Computed values

Co1 Ga1 (space group P2$_1$) by r²SCAN => formation energy -0.10 eV atom⁻¹ [experiment: Co1 Ga1 (B2, Pm-3m): formation enthalpy -71 kJ/mol]